Task: estimate the r²SCAN+rVV10 result for tetragonal ThLa4P5 (I4/m).
Answer: ΔE_f -1.83 eV/atom

Task: estimate the optB86b-vdW result for tetragonal Ni2TaSi2 (I4/mmm).
Answer: ΔE_f -0.49 eV/atom

Task: estimate the r²SCAN+U result for orthorhombic W3O8 (Pbam).
Answer: ΔE_f -2.14 eV/atom
In the lab, W3O8 (phase not stated) shows a formation enthalpy of -2270 kJ/mol, or -2.14 eV/atom.

Task: estimate the r²SCAN+rVV10 result for PbBiO2Cl (Cmcm).
Answer: ΔE_f -1.49 eV/atom

Q: What does DFT (r2SCAN) give for V2FeB2 (P4/mbm)?
A: The ΔE_f is -0.68 eV/atom.

Task: estimate the DFT (r2SCAN) result for Dy2MgSe4 (Fd-3m).
Answer: ΔE_f -1.99 eV/atom

Q: What does rVV10 give for monoclinic tellurium(IV) chloride (TeCl4) (C2/c)?
A: The ΔE_f is -0.78 eV/atom.
In the lab, it shows a formation enthalpy of -326.35 kJ/mol (298.15 K).

Task: estimate the DFT (r2SCAN) result for monoclinic Ga2Pd8Ni (C2/m).
Answer: ΔE_f -0.33 eV/atom